{"compound": "Ta₃N₅", "space_group": "Cmcm", "method": "SCAN", "conventional cell volume [Å³]": 405.1, "number of formula units Z": 4}
{"compound": "FrLa(CO₃)₂", "space_group": "C2/c", "method": "DFT (r2SCAN)", "conventional cell volume [Å³]": 647.6, "number of atoms in the cell": 40, "volume per atom [Å³]": 16.19}
{"compound": "Sn₄S₆TeSe", "space_group": "P3m1", "method": "rVV10", "conventional cell volume (12 atoms) [Å³]": 304.5}
{"compound": "Sc2InN3", "space_group": "P-3m1", "method": "PW91", "conventional cell volume (Z = 1) [Å³]": 72.51, "volume per atom [Å³]": 12.09}
{"compound": "Ti₅Ir", "space_group": "Cmmm", "method": "DFT (r2SCAN)", "conventional cell volume [Å³]": 194.6, "number of formula units Z": 2}
{"compound": "IOF₃", "space_group": "Cm", "method": "DFT (r2SCAN)", "conventional cell volume [Å³]": 159.9, "number of formula units Z": 2}
{"compound": "Li₅B₂H₂", "space_group": "P6̄m2", "method": "DFT (r2SCAN)", "conventional cell volume (9 atoms) [Å³]": 104.1}
{"compound": "Ti₃Cu₂Zn", "space_group": "P4/mmm", "method": "hybrid DFT (HSE06)", "remark": "doubtful", "conventional cell volume [Å³]": 90.28, "number of formula units Z": 1}
{"compound": "CsNbCl3", "space_group": "P63/mmc", "method": "MACE-MPA-0 (machine-learned potential)", "remark": "doubtful: it relaxed to a cell whose proportions differ from the given one's by over 8%", "conventional cell volume (10 atoms) [Å³]": 287.4}
{"compound": "BeCd₂HgTe₄", "space_group": "I4̄2m", "method": "DFT (PBEsol)", "conventional cell volume (16 atoms) [Å³]": 491.3}
{"compound": "Ta2CrFeRu2", "space_group": "C2/m", "method": "DFT (r2SCAN)", "remark": "doubtful", "conventional cell volume [Å³]": 174.3, "number of formula units Z": 2}
{"compound": "Co2Pd3Sb2", "space_group": "Ibam", "method": "DFT (PBE)", "conventional cell volume [Å³]": 441.8, "number of formula units Z": 4}